PBEsol predicts that YZrSbO6 in P-31c has a unit cell volume of 238.3 Å³ and a number of formula units Z of 2.

SevenNet-0 (machine-learned potential) gives Li₂SrPH in #63 a volume of the conventional unit cell of 333.9 Å³ and a number of formula units Z of 4.

r²SCAN gives Mn3FeTa2N6 in P21 a unit cell volume (Z = 2) of 305.8 Å³.

PBE predicts that CuAlO₂ in #99 has a volume of the conventional unit cell of 43.94 Å³ and a number of atoms in the cell of 4.

r²SCAN gives HfC in #194 a cell volume of 52.57 Å³ and a number of formula units Z of 2.

SevenNet-l3i5 (machine-learned potential) gives Mo₂VSi₃ in #38 a volume of the unit cell (Z = 2) of 163.6 Å³.

LDA predicts that CsBrF6 in R-3m has a cell volume V (hexagonal axes) of 398.1 Å³, a number of atoms in the cell of 24 and a volume per atom of 16.59 Å³.

r²SCAN gives LiLuFeH₆ in #216 a volume of the conventional unit cell (Z = 4) of 274.0 Å³.

rVV10 gives SnPt3S8 in P-3m1 a volume of the unit cell of 242.5 Å³ and a number of formula units Z of 1.

rigid-ion Morse (force field) gives BaEr2CoO5 in Immm a unit cell volume of 248.0 Å³, a number of formula units Z of 2 and a volume per atom of 13.78 Å³.

r²SCAN+rVV10 predicts that C₁₂H₂₀F₂GeN₂O₂ in #15 has a unit cell volume (156 atoms) of 1278 Å³.

MACE-MPA-0 (machine-learned potential) gives Ga3ScO6 in R3 a unit-cell volume (hexagonal axes) of 314.4 Å³ and a number of formula units Z of 3.

r²SCAN predicts that Hg₄MgZnSe₄Te₂ in #21 has a unit cell volume (24 atoms) of 709.4 Å³.

PBE predicts that CuFeRh₂F₁₂ in #2 has a cell volume V of 206.2 Å³, a number of atoms in the cell of 16 and a volume per atom of 12.88 Å³.

PBEsol predicts that Be₃Zn₅S₅Se₃ in #156 has a unit cell volume of 295.3 Å³ and a number of atoms in the cell of 16.

PBEsol gives Ca2H2O2ClBr in P3m1 a unit-cell volume (Z = 1) of 129.0 Å³ and a volume per atom of 16.13 Å³.

MACE-MPA-0 (machine-learned potential) predicts that BeOsSi in #107 has a unit cell volume (Z = 2) of 68.09 Å³.

r²SCAN predicts that Ca₂Pd₂Bi in #127 has a unit cell volume (Z = 2) of 231.0 Å³.

r²SCAN predicts that YCoNiB₂ in #119 has a cell volume V of 117.1 Å³ and a number of formula units Z of 2.

PBEsol gives Co4V2Si3Ge in Amm2 (remark: doubtful) a unit cell volume of 247.4 Å³, a number of atoms in the cell of 20 and a volume per atom of 12.37 Å³.

PBEsol predicts that MnWO4 in P2/c has a cell volume of 133.3 Å³, a number of formula units Z of 2 and a volume per atom of 11.11 Å³.

r²SCAN+rVV10 predicts that Li₃Ca₂AlAs₂Se₂ in #10 has a unit cell volume (Z = 2) of 417.0 Å³ and a volume per atom of 20.85 Å³.

PBE gives TiMn₂Pd₃ in #157 a volume of the unit cell (Z = 3) of 272.2 Å³.

r²SCAN+rVV10 predicts that hcp Cr has a cell volume V (2 atoms) of 23.02 Å³.